Compound & Symmetry & System & observed & Theory & Theoretical band gap [eV] \\
\hline
magnesium pyrovanadate & #2 & -3% biaxial strain in the (001) plane & - & hybrid DFT (HSE06) & 4.77 \\
PtSe2Br6 & #2 & - & - & hybrid DFT (HSE06) & 2.42 \\
PbTl2MoWO8 & #160 & - & - & hybrid DFT (HSE06) & 4.54 \\
ZrNbMn4 & #12 & - & - & DFT (r2SCAN) & 0.00 \\
K2Np(PO4)2 & #147 & - & - & hybrid DFT (HSE06) & 4.05 \\
BaVO3 & #164 & - & - & DFT (PBEsol) & 0.00 \\
Ag2BeSiS4 & I-4 & - & - & hybrid DFT (HSE06) & 3.38 \\
Al2TeSe4(101) slab & #87 & 9.7 Å film & - & HSEsol & 2.28 \\
Mg2Pd3Pt4 & #12 & - & - & DFT (r2SCAN) & 0.00 \\
PtInBi & #216 & - & - & hybrid DFT (HSE06) & 0.00 \\
CaZrTi2O7 & #2 & - & - & hybrid DFT (HSE06) & 4.72 \\
sillenite Bi12GeO20 & - & - & band gap 3.25 eV (photoconductivity) & HSE06, corrected for spin-orbit coupling & 3.35 \\
CuIn2PS2 & #119 & - & - & hybrid DFT (HSE06) & 0.98 \\
Am(IO3)3 & #14 & - & - & hybrid DFT (HSE06) & 3.43 \\
TlAcTe2 & Fm-3m & - & - & r2SCAN+rVV10 & 1.01 \\
Sr2Pd5In3 & Ibam & - & - & DFT (r2SCAN) & 0.00 \\